Within r2SCAN meta-GGA, Ag5Zn2Ga4 (space group C2/m) is found to have a field gradient Vzz (Zn) of -2.98 ×10²¹ V/m², a field gradient's asymmetry (Zn) of 0.87, a quadrupole coupling size (Zn) of 8.80 MHz and a highest NQR line (Zn) of 2.38 MHz.

C20H32Cl2CuN4O12 (space group P-1) was studied in r2SCAN+rVV10, where its field gradient Vzz (Cu) equals -19.7 ×10²¹ V/m², its field gradient's asymmetry (Cu) equals 0.28, its quadrupole coupling size (Cu) equals 105 MHz, its highest NQR line (Cu) equals 53.0 MHz, its field gradient Vzz (Cl) equals -2.27 ×10²¹ V/m² and its field gradient's asymmetry (Cl) equals 0.35.

Mg2CoIrP2 (space group Ibam) was studied in r2SCAN meta-GGA, where its field gradient Vzz (Mg) equals -1.77 ×10²¹ V/m², its field gradient's asymmetry (Mg) equals 0.12, its quadrupole coupling size (Mg) equals 8.52 MHz, its highest NQR line (Mg) equals 2.55 MHz, its field gradient Vzz (Co) equals -1.83 ×10²¹ V/m² and its field gradient's asymmetry (Co) equals 0.11.

Ce2SnO2 (space group I4/mmm) was studied in r2SCAN meta-GGA, where its field gradient Vzz (Sn) equals -24.8 ×10²¹ V/m², its field gradient's asymmetry (Sn) equals 0.00, its field gradient Vzz (O) equals 0.53 ×10²¹ V/m², its field gradient's asymmetry (O) equals 0.00, its quadrupole coupling size (O) equals 0.328 MHz and its highest NQR line (O) equals 0.099 MHz.

Pt5GeSb (space group P4/mmm) was studied in r2SCAN meta-GGA, where its field gradient Vzz (Ge) equals 0.53 ×10²¹ V/m², its field gradient's asymmetry (Ge) equals 0.00, its quadrupole coupling size (Ge) equals 2.49 MHz, its highest NQR line (Ge) equals 0.415 MHz, its field gradient Vzz (Sb) equals -3.45 ×10²¹ V/m² and its field gradient's asymmetry (Sb) equals 0.00.

Ti4InC2S (space group P-6m2) was studied in r2SCAN meta-GGA, where its field gradient Vzz (In) equals -23.9 ×10²¹ V/m², its field gradient's asymmetry (In) equals 0.00, its quadrupole coupling size (In) equals 445 MHz, its highest NQR line (In) equals 74.2 MHz, its field gradient Vzz (C) equals 0.28 ×10²¹ V/m² and its field gradient's asymmetry (C) equals 0.00.

Within r2SCAN+rVV10, BaSr3As3 (space group P2_13) is found to have a field gradient Vzz (Ba) of -7.18 ×10²¹ V/m², a field gradient's asymmetry (Ba) of 0.00, a quadrupole coupling size (Ba) of 41.0 MHz, a highest NQR line (Ba) of 20.5 MHz, a field gradient Vzz (As) of 3.43 ×10²¹ V/m² and a field gradient's asymmetry (As) of 0.49.

YCuSnSeS2 (space group Cmcm) was studied in r2SCAN meta-GGA, where its field gradient Vzz (Y) equals -1.82 ×10²¹ V/m², its field gradient's asymmetry (Y) equals 0.93, its field gradient Vzz (Cu) equals 2.75 ×10²¹ V/m², its field gradient's asymmetry (Cu) equals 0.70, its quadrupole coupling size (Cu) equals 14.7 MHz and its highest NQR line (Cu) equals 7.90 MHz.